Computed values

compound, symmetry, functional, result
RbKBr2, Fm-3m, HSE06, unit-cell volume 548.6 Å³; number of formula units Z 4
Sn4Cu2Pd, "R-3m, rhombohedral", PET-OMat-S (machine-learned potential), "volume of the unit cell (hexagonal axes, 21 atoms) 441.5 Å³"
U3CaTl4O12, "Im-3m, cubic", r2SCAN, volume of the conventional unit cell (40 atoms) 651.6 Å³
FeCrW2, "Fm-3m, cubic", LDA, volume of the unit cell (Z = 4) 207.6 Å³
Be2Ta6Sc2C9, "R-3m, rhombohedral", r2SCAN, "unit-cell volume (hexagonal axes, Z = 3) 611.0 Å³; volume per atom 10.72 Å³"
Be2ZnS3, "I-4m2, tetragonal", r²SCAN+rVV10, cell volume V (156 atoms) 2487 Å³; volume per atom 15.94 Å³
cubic Laves phase BiAu2, -, PET-MAD-S 1.6 (machine-learned potential), unit cell volume 519.4 Å³; number of atoms in the cell 24
HfMoC2, "P-3m1, trigonal", PBE, cell volume V (Z = 1) 48.01 Å³
Ag5Cd, "P4/mmm, tetragonal", PBEsol, unit cell volume (6 atoms) 102.8 Å³; volume per atom 17.14 Å³
Sn2MgAs2, "C2/m, monoclinic", PBEsol, volume of the conventional unit cell (10 atoms) 236.2 Å³
Sn8CuAg, "C222, orthorhombic", PBE, unit cell volume 511.7 Å³; number of atoms in the cell 20
Sn2Sr, "C2/m, monoclinic", PET-OMAD-S (machine-learned potential), unit cell volume (Z = 2) 192.6 Å³
CuFe, "P4/mmm, tetragonal", r²SCAN-L, unit cell volume (2 atoms) 23.71 Å³; volume per atom 11.85 Å³
WPtCl6, "Pmmm, orthorhombic", r²SCAN+rVV10, volume of the unit cell (8 atoms) 215.3 Å³
CuTaSi, "Pnma, orthorhombic", r2SCAN, conventional cell volume (Z = 4) 165.1 Å³
SnGeSe2, "R-3m, rhombohedral", PBE, unit cell volume (hexagonal axes) 305.3 Å³; number of atoms in the cell 12